{"compound": "monoclinic tantalum vanadium nitride (Ta2VN5)", "space_group": "P2_1/c, no. 14", "method": "r2SCAN meta-GGA", "total magnetic moment per atom [μB per atom]": 0.00}
{"compound": "tetragonal Bi3O2SeSCl", "space_group": "I4mm, no. 107", "method": "r2SCAN+rVV10", "total magnetic moment per atom [μB per atom]": 0.00}
{"compound": "tetragonal Ag16Be7CrGe8S32", "space_group": "I-4, no. 82", "method": "r2SCANh", "remark": "the magnetic order is undecided", "total magnetic moment per atom [μB per atom]": 0.06}
{"compound": "orthorhombic MnV5Co8Ga2 intermetallic", "space_group": "Amm2, no. 38", "method": "r2SCAN meta-GGA", "total magnetic moment per atom [μB per atom]": 0.87}
{"compound": "monoclinic ZnFe2(PO4)2", "space_group": "C2/c, no. 15", "method": "r2SCAN+U", "total magnetic moment per atom [μB per atom]": 0.00}
{"compound": "monoclinic BiScO3", "method": "HSE06 hybrid DFT", "total magnetic moment per atom [μB per atom]": 0.00}
{"compound": "tetragonal europium cobalt antimonide (EuCo4Sb3)", "space_group": "P4/mmm, no. 123", "method": "PBEsol+SOC", "total magnetic moment per atom [μB per atom]": 0.90}
{"compound": "Li2NpO4", "space_group": "Pnma", "method": "r2SCAN+U", "total magnetic moment per atom [μB per atom]": 0.00}
{"compound": "MnF3", "space_group": "Pm-3m", "method": "r2SCAN+U", "total magnetic moment per atom [μB per atom]": 1.00}
{"compound": "Ba3FeBi2O9", "space_group": "P-3m1", "system": "+4.5% shear strain between [11-20] and [1-100]", "method": "HISS", "total magnetic moment per atom [μB per atom]": 0.31}
{"compound": "hexagonal CaNi4Zn intermetallic", "space_group": "P-6m2, no. 187", "method": "r2SCAN meta-GGA", "total magnetic moment per atom [μB per atom]": 0.19}
{"compound": "rock-salt SrS", "method": "r2SCAN meta-GGA", "total magnetic moment per atom [μB per atom]": 0.00}
{"compound": "Mg6MnGa2 intermetallic", "system": "film with its surfaces parallel to the (10-10) planes, around 14 Å in thickness, indices relative to the ordered structure's axes, outermost Ga exchanged for Sn", "method": "r2SCAN meta-GGA", "total magnetic moment per atom [μB per atom]": 0.40}
{"compound": "tetragonal C4H16Cl2N8NiS4", "space_group": "I4, no. 79", "method": "r2SCAN+rVV10", "total magnetic moment per atom [μB per atom]": 0.00}
{"compound": "Ge3SbTe6", "space_group": "P21/m", "method": "r2SCAN+rVV10", "total magnetic moment per atom [μB per atom]": 0.00}
{"compound": "cubic RaSrMnWO6", "space_group": "F-43m, no. 216", "method": "r2SCAN+U", "total magnetic moment per atom [μB per atom]": 0.00}
{"compound": "orthorhombic Ti6NbMoCu4 intermetallic", "space_group": "Pmmm, no. 47", "system": "superlattice with 2/2 periodicity", "method": "HSE06 hybrid DFT", "total magnetic moment per atom [μB per atom]": 0.31}
{"compound": "monoclinic nickel tantalum oxide (Ni5Ta3O12)", "space_group": "Cc, no. 9", "method": "r2SCAN+U", "total magnetic moment per atom [μB per atom]": 0.00}
{"compound": "cubic Cu3B7O13Br", "method": "r2SCAN meta-GGA", "total magnetic moment per atom [μB per atom]": 0.00}
{"compound": "trigonal magnesium dysprosium sulfide (MgDy2S3)", "space_group": "P-3m1, no. 164", "method": "DFT (PBEsol)", "total magnetic moment per atom [μB per atom]": 1.49}
{"compound": "tetragonal manganese rhodium aluminum silicide (Mn2Rh4AlSi)", "space_group": "P4/mmm, no. 123", "method": "SOGGA", "total magnetic moment per atom [μB per atom]": 1.12}
{"compound": "Hf2Co2Ir2GaAl", "space_group": "P-4m2", "method": "r2SCAN meta-GGA", "total magnetic moment per atom [μB per atom]": 0.00}
{"compound": "GaSe2", "space_group": "C2/m", "method": "r2SCAN+rVV10", "total magnetic moment per atom [μB per atom]": 0.00}
{"compound": "cubic HfFe4Pd intermetallic", "space_group": "F-43m, no. 216", "system": "under +6.75% shear between [110] and [001]", "method": "r2SCAN+rVV10", "total magnetic moment per atom [μB per atom]": 1.59}
{"compound": "monoclinic lanthanum plutonium sulfide (La3PuS4)", "space_group": "C2/m, no. 12", "method": "r2SCAN meta-GGA", "total magnetic moment per atom [μB per atom]": 0.00}
{"compound": "tetragonal Ti4Ru2RhBi2 intermetallic", "space_group": "I4/mmm, no. 139", "method": "r2SCAN meta-GGA", "total magnetic moment per atom [μB per atom]": 0.00}
{"compound": "orthorhombic lanthanum manganese nickel germanide (La2MnNiGe4)", "space_group": "Amm2, no. 38", "method": "r2SCAN meta-GGA", "total magnetic moment per atom [μB per atom]": 0.00}
{"compound": "tetragonal Sr2AgHg2V3O12", "space_group": "I4_1/acd, no. 142", "method": "r2SCAN meta-GGA", "total magnetic moment per atom [μB per atom]": 0.00}
{"compound": "trigonal Ba6NiAg intermetallic", "space_group": "P-31c, no. 163", "method": "r2SCAN meta-GGA", "total magnetic moment per atom [μB per atom]": 0.01}
{"compound": "YbRuIrGe2", "space_group": "I-4m2", "method": "r2SCAN meta-GGA", "total magnetic moment per atom [μB per atom]": 0.04}
{"compound": "tetragonal Hf(CN2)2", "space_group": "P4_2/mnm, no. 136", "method": "r2SCAN meta-GGA", "total magnetic moment per atom [μB per atom]": 0.00}
{"compound": "tetragonal ScZr2Ni intermetallic", "space_group": "P4mm, no. 99", "method": "r2SCAN meta-GGA", "total magnetic moment per atom [μB per atom]": 0.00}